monoclinic Ta7Mo (space group C2/m, #12)
functional: EAM (force field)
cell volume V: 282.6 Å³
number of atoms in the cell: 16

trigonal Sc2CuGa3 (space group P3m1, #156)
functional: DFT (PBEsol)
cell volume V (Z = 1): 100.6 Å³

hexagonal RhCo (space group P-6m2, #187)
functional: DFT (PBEsol)
cell volume V: 24.52 Å³
number of formula units Z: 1

trigonal InAl3N3As (space group P3m1, #156)
functional: PET-MAD-S 1.6 (machine-learned potential)
cell volume V (8 atoms): 113.2 Å³

rhombohedral Fe2Co2Ni (space group R3m, #160)
functional: SevenNet-l3i5 (machine-learned potential)
cell volume V (hexagonal axes): 168.0 Å³
number of formula units Z: 3
volume per atom: 11.20 Å³

rock-salt LaS (space group Fm-3m)
functional: DFT (PBEsol)
cell volume V (8 atoms): 195.7 Å³

tetragonal HfCu4Ga3 (space group P4/mmm, #123)
functional: r2SCAN meta-GGA
cell volume V: 112.2 Å³
number of atoms in the cell: 8

Tl2SrBe2F8 (space group C2)
functional: r²SCAN+rVV10
cell volume V (26 atoms): 370.2 Å³
volume per atom: 14.24 Å³